Zr4Ge2CN in P-3m1
functional: HSE06
calculated energy gap: 0.00 eV